MgNi2Ga (space group Fm-3m, cubic)
functional: WC
unit cell volume (16 atoms): 201.6 Å³

VS2 (space group P-3m1, trigonal)
functional: optB88-vdW
unit cell volume: 51.87 Å³
number of atoms in the cell: 3